Calculated properties

When orthorhombic Rb2Cu2ZrTe4 (C222, orthorhombic) is calculated with r2SCAN+rVV10, the bulk modulus is 28 GPa. When a neutral W-on-Ta antisite (site 2 of 3) in Ta3W2Mo3P8 (Pm) (32-atom cell) is calculated with DFT (r2SCAN), the mean outward shift of the defect site's first shell of neighbours is -0.026 Å and the largest shift of a host atom is 0.028 Å.